Ga3Mg9Sr (C2/m) was studied in r2SCAN meta-GGA, where its energy above the hull (EAH) equals 42 meV per atom, its cohesive energy (E_coh) equals 2.12 eV/atom, its DOS at the Fermi level equals 0.38 per eV per atom, its Sommerfeld constant without mass enhancement equals 11.6 mJ/(mol K²) and its density ρ equals 2.98 g/cm3. Within r2SCAN meta-GGA, SnCo4S8 (F-43m) is found to have a heat capacity at constant volume (50 K) of 39 J/(mol K), a heat capacity at constant volume (100 K) of 125 J/(mol K), a heat capacity at constant volume (200 K) of 239 J/(mol K), a heat capacity at constant volume (298 K) of 281 J/(mol K), a heat capacity at constant volume (600 K) of 312 J/(mol K) and a heat capacity at constant volume (1000 K) of 320 J/(mol K). Experimentally, MoOCl2 (monoclinic, C2/m) has a density of 3.9 g/cm³. MoOCl2 (molybdenum oxydichloride) (Cm) was studied in r²SCAN+U+rVV10, where its DOS at the Fermi level equals 0.11 per eV per atom, its Sommerfeld constant without mass enhancement equals 1.00 mJ/(mol K²) and its density ρ equals 3.82 g/cm3. B4TeO8 (C2/c) was studied in r2SCAN meta-GGA, where its phonon entropy at 50 K equals 6 J/(mol K), its phonon entropy at 100 K equals 25 J/(mol K), its phonon entropy at 200 K equals 75 J/(mol K), its phonon entropy at 298 K equals 131 J/(mol K), its phonon entropy at 600 K equals 283 J/(mol K) and its phonon entropy at 1000 K equals 426 J/(mol K). Ca2Ag3GaSn4 (P-4m2) was studied in r2SCAN meta-GGA, where its energy above the hull (EAH) equals 48 meV per atom, its cohesive energy (E_coh) equals 3.17 eV/atom, its DOS at the Fermi level equals 0.22 per eV per atom, its Sommerfeld constant without mass enhancement equals 5.3 mJ/(mol K²), its density ρ equals 6.50 g/cm3 and its formation energy with SOC equals -0.302 eV/atom. LuCuO3 (R-3c) was studied in PBEsol+DMFT, where its γ_el equals 4.395 mJ/(mol K²). InMgSc6 (P4/mmm) was studied in r2SCAN meta-GGA, where its energy above the hull (EAH) equals 40 meV per atom, its cohesive energy (E_coh) equals 3.70 eV/atom, its DOS at the Fermi level equals 0.87 per eV per atom, its Sommerfeld constant without mass enhancement equals 16.32 mJ/(mol K²) and its density ρ equals 3.57 g/cm3. Within r²SCAN, quasi-harmonic to first order, at constant pressure, with the electrons' part, if any, Os2ThP2 (Pnma) is found to have a constant-pressure heat capacity C_p at room temperature computed with the r2SCAN functional of 113.0 J/(mol K). Within r²SCAN+rVV10, La2GeSe (P4/mmm) is found to have an energy above the hull (EAH) of 0.0 meV per atom, a cohesive energy (E_coh) of 5.50 eV/atom, a DOS at the Fermi level of 0.23 per eV per atom, a Sommerfeld constant without mass enhancement of 2.16 mJ/(mol K²) and a density ρ of 6.09 g/cm3. Within r2SCAN meta-GGA, Nb2Te (C2/m) is found to have an energy above the hull (EAH) of 19 meV per atom, a cohesive energy (E_coh) of 5.37 eV/atom, a DOS at the Fermi level of 0.51 per eV per atom, a Sommerfeld constant without mass enhancement of 3.57 mJ/(mol K²), a density ρ of 8.28 g/cm3 and a formation energy with SOC of -0.323 eV/atom. Within r2SCAN meta-GGA, LiPrSn (P63mc) (remark: 4f levels left out) is found to have an energy above the hull (EAH) of 0.0 meV per atom, a DOS at the Fermi level of 0.19 per eV per atom, a Sommerfeld constant without mass enhancement of 1.32 mJ/(mol K²), a density ρ of 5.72 g/cm3 and a formation energy with SOC of -0.770 eV/atom. Within PBEsol+DMFT, Al2NiCo (Fm-3m) (on the lattice of NiAgAl2) is found to have a γ_el of 17.476 mJ/(mol K²). Ce3NiGe2 (Pnma) was studied in r2SCAN meta-GGA, where its energy above the hull (EAH) equals 0.0 meV per atom, its cohesive energy (E_coh) equals 4.83 eV/atom, its DOS at the Fermi level equals 0.83 per eV per atom, its Sommerfeld constant without mass enhancement equals 11.76 mJ/(mol K²) and its density ρ equals 7.04 g/cm3. GaZn3Ni3 (R-3m) was studied in PBEsol+DMFT, where its γ_el equals 6.132 mJ/(mol K²). TiPu3Ca4N8 (R-3m) was studied in r2SCAN meta-GGA, where its energy above the hull (EAH) equals 49 meV per atom, its cohesive energy (E_coh) equals 5.26 eV/atom, its DOS at the Fermi level equals 0.08 per eV per atom, its Sommerfeld constant without mass enhancement equals 3.2 mJ/(mol K²), its density ρ equals 7.71 g/cm3 and its formation energy with SOC equals -1.470 eV/atom. AlMgScY (F-43m) was studied in r2SCAN meta-GGA, where its energy above the hull (EAH) equals 15 meV per atom, its cohesive energy (E_coh) equals 3.66 eV/atom, its DOS at the Fermi level equals 0.59 per eV per atom, its Sommerfeld constant without mass enhancement equals 5.60 mJ/(mol K²) and its density ρ equals 3.36 g/cm3. Within r2SCAN meta-GGA, Pu2AgF8 (C2/m) is found to have an energy above the hull (EAH) of 42 meV per atom, a cohesive energy (E_coh) of 4.99 eV/atom, a DOS at the Fermi level of 0.68 per eV per atom, a Sommerfeld constant without mass enhancement of 17.7 mJ/(mol K²), a density ρ of 7.80 g/cm3 and a formation energy with SOC of -3.505 eV/atom. Within r2SCAN meta-GGA, Sn4Zn4La3 (Immm) is found to have an energy above the hull (EAH) of 40 meV per atom, a cohesive energy (E_coh) of 3.40 eV/atom, a DOS at the Fermi level of 0.35 per eV per atom, a Sommerfeld constant without mass enhancement of 9.0 mJ/(mol K²), a density ρ of 6.99 g/cm3 and a formation energy with SOC of -0.606 eV/atom. Within r2SCAN meta-GGA, SrMg2SbBi (P3m1) is found to have a lowest optical-branch frequency at the BZ center (negative for an imaginary mode) of 65.94 cm^-1, a linear CTE α_avg (300 K) of 14.01 10⁻⁶/K, a linear thermal expansion coefficient perpendicular to the c axis at room temperature of 12.77 10⁻⁶/K, a linear thermal expansion coefficient parallel to the c axis at room temperature of 16.49 10⁻⁶/K, a Grüneisen parameter at room temperature of 1.299 and a C_p at room temperature of 121.25 J/(mol K). Ga2Ni4AgCo (I4/mmm) was studied in PBEsol+DMFT, where its γ_el equals 25.776 mJ/(mol K²). Ca4SbPO (I4mm) was studied in r2SCAN meta-GGA, where its heat capacity at constant volume (50 K) equals 44.1 J/(mol K), its heat capacity at constant volume (100 K) equals 100.1 J/(mol K), its heat capacity at constant volume (200 K) equals 144.9 J/(mol K), its heat capacity at constant volume (298 K) equals 159.6 J/(mol K), its heat capacity at constant volume (600 K) equals 170.8 J/(mol K) and its heat capacity at constant volume (1000 K) equals 172.9 J/(mol K). As measured, Ba3(AsO4)2 (R-3m) has a heat capacity of 257.2 J/(mol K) (298.15 K). Ba3(AsO4)2 (barium arsenate) (R-3m) was studied in r2SCAN meta-GGA, where its bulk modulus at 0 K equals 75 GPa, its bulk modulus at room temperature equals 71 GPa, its heat capacity at constant pressure (T = 300 K) equals 261 J/(mol K) and its specific heat (300 K) equals 0.378 J g⁻¹ K⁻¹. Within r2SCAN meta-GGA, Np2CaK3O9 (P-3m1) is found to have an energy above the hull (EAH) of 49 meV per atom, a cohesive energy (E_coh) of 5.35 eV/atom, a DOS at the Fermi level of 0.74 per eV per atom, a Sommerfeld constant without mass enhancement of 26.4 mJ/(mol K²), a density ρ of 5.52 g/cm3 and a formation energy with SOC of -2.797 eV/atom. Within PBEsol+DMFT, SnNi4GeS8 (F-43m) is found to have a γ_el of 53.68 mJ/(mol K²).